Simulation summary

Calculations on TaNb₄B₆ (tantalum niobium boride) (#65) with r²SCAN yield an elastic constant (C44) of 238 GPa, an elastic constant (C55) of 253 GPa and an elastic constant (C66) of 205 GPa.